According to r²SCAN+rVV10 with HSE06 band edges, Pt(111) on MgTiO3(10−14) (ilmenite structure) has an n-type Schottky barrier of 1.90 eV.

At the DFT-HSE06 level, a substitutional terbium impurity at the barium site in orthorhombic BaTiO3 (Amm2) (remark: By its imaginary polar vibration the perfect crystal would distort at 0 K, and these numbers are for the undistorted form; 4f levels left out) shows a (+/0) level relative to the valence band maximum of 3.92 eV and a (+/0) level's depth below the conduction band minimum of 0.00 eV.

According to DFT-HSE06, a substitutional niobium impurity at the zirconium site in zircon (ZrSiO4) has a ZPL for capture of a valence-band hole (initial charge state 0) of 3.60 eV, a relaxation energy E_rel (hole capture, initial charge 0) of 0.90 eV, a mean phonon energy Eph for capture of a hole by the 0 charge state of 96 meV, a lower bound on the Huang–Rhys factor S for hole capture in charge state 0 of 9.4, a ΔEb (classical, nonradiative hole capture, q = 0) of 2.02 eV and a luminescence band maximum for radiative capture of a hole by the defect with charge 0 of 2.70 eV.

According to DFT-r2SCAN, the carbon interstitial in orthorhombic MnCuAs (Pnma) (remark: may include the filling of a band) has an interstitial carbon binding energy of -3.21 eV.

According to HSE06+D3, monoclinic CH5NO2 (Pc) (at 2 GPa) has a computed Eg (direct) of 6.346 eV.

At the DFT-HSE06 level, trigonal AcAgMo2O8 (P-3m1) shows a computed smallest direct gap of 4.84 eV, a computed energy gap including spin-orbit interaction of 4.75 eV and a computed minimum vertical band gap in the presence of SOC of 4.75 eV.

At the r²SCAN and r²SCAN+rVV10 level, tetragonal ordered Mg0.2Cd0.8Te (I-4m2) shows an εs of 9.7.

At the DFT-PBEsol level, La2InGa (P4/mmm) shows a volume per atom of 27.5 Å³ per atom.